Computed values

| Formula | Space group | System | Functional | Remark | Result | experiment |
|---|---|---|---|---|---|---|
| V5Si3 | I4/mcm | at 300 K | r2SCAN | metallic, and in good metals electrons carry most of the heat; the lattice part leaves out scattering by electrons, so may be too high | lattice thermal conductivity κL in the a direction 16 W/mK; lattice thermal conductivity along [010] 16 W/mK; lattice thermal conductivity along the c axis 16 W/mK | thermal conductivity = 13 W/(m K) (293 K) |
| β-GaO(OH) | - | at 600 kelvin | r2SCAN | - | lattice thermal conductivity 5.8 W/mK; isotope-pure lattice thermal conductivity (LTC) 5.8 W/mK; lattice thermal conductivity κL for 100 nm grains 4.7 W/mK; lattice thermal diffusivity (D_lat) 1.4 mm²/s; heat capacity at constant volume (Cv) 4.12 MJ/(m³ K); heat-capacity-weighted anharmonic phonon linewidth as a percentage of frequency 3.9 | - |
| Ba₂CoF₆ | P1̄, triclinic | at 300 kelvin | r2SCAN+U | - | lattice thermal conductivity 1.4 W/mK; isotope-pure lattice thermal conductivity (LTC) 1.4 W/mK; lattice thermal conductivity κL for 100 nm grains 1.3 W/mK; lattice thermal diffusivity (D_lat) 0.57 mm²/s; heat capacity at constant volume (Cv) 2.48 MJ/(m³ K); heat-capacity-weighted anharmonic phonon linewidth as a percentage of frequency 7.5 | - |
| AsP₃ | Cm, monoclinic | at 600 kelvin | r2SCAN+rVV10 | - | lattice thermal conductivity 11 W/mK; isotope-pure lattice thermal conductivity (LTC) 11 W/mK; lattice thermal conductivity κL for 100 nm grains 7.5 W/mK; lattice thermal diffusivity (D_lat) 6.1 mm²/s; heat capacity at constant volume (Cv) 1.76 MJ/(m³ K); heat-capacity-weighted anharmonic phonon linewidth as a percentage of frequency 1.3 | - |
| Ba₃TeO₆ | R3̄, rhombohedral | at 300 kelvin | r2SCAN | - | lattice thermal conductivity κL in the a direction 2.9 W/mK; lattice thermal conductivity along [010] 2.9 W/mK; lattice thermal conductivity along the c axis 2.6 W/mK | - |
| AgBi₂RuO₈ | Cmmm, orthorhombic | at 600 kelvin | r2SCAN | metallic, and in good metals electrons carry most of the heat; the lattice part leaves out scattering by electrons, so may be too high | lattice thermal conductivity 3.7 W/mK; isotope-pure lattice thermal conductivity (LTC) 3.7 W/mK; lattice thermal conductivity κL for 100 nm grains 3.0 W/mK; lattice thermal diffusivity (D_lat) 1.2 mm²/s; heat capacity at constant volume (Cv) 3.01 MJ/(m³ K); heat-capacity-weighted anharmonic phonon linewidth as a percentage of frequency 6.3 | - |
| LaInS3 | Pnma | at 300 K | r2SCAN | - | lattice thermal conductivity κL in the a direction 1.5 W/mK; lattice thermal conductivity along [010] 2.1 W/mK; lattice thermal conductivity along the c axis 1.6 W/mK | - |
| ordered Hg₀.₅Cd₀.₅Te | Cm, monoclinic | at 300 kelvin | r2SCAN+rVV10 | - | lattice thermal conductivity κL in the a direction 0.65 W/mK; lattice thermal conductivity along [010] 0.73 W/mK; lattice thermal conductivity along the c axis 0.65 W/mK | - |